DFT results

With r2SCAN+rVV10, we obtain for GeSbTe glass (atomic ratio Ge:Sb:Te = 23:37:40) (remark: a learned potential made the glass; this method failed its lab check; its conductivities tend to be low) a 100 K thermal conductivity by the Allen-Feldman (AF) method of 0.151 W m-1 K-1, a 150 K thermal conductivity by the Allen-Feldman (AF) method of 0.157 W m-1 K-1, a 200 K thermal conductivity by the Allen-Feldman (AF) method of 0.159 W m-1 K-1, a 250 K thermal conductivity by the Allen-Feldman (AF) method of 0.160 W m-1 K-1, a 400 K thermal conductivity by the Allen-Feldman (AF) method of 0.162 W m-1 K-1 and a 500 K thermal conductivity by the Allen-Feldman (AF) method of 0.162 W m-1 K-1.